Calculated properties

trigonal InZnRbCl<sub>6</sub> [#149] by r2SCAN → unit cell volume (9 atoms) 266.3 Å³
Hf2ScPt2Ag3 [Amm2] by r2SCAN → unit cell volume 302.4 Å³, number of formula units Z 2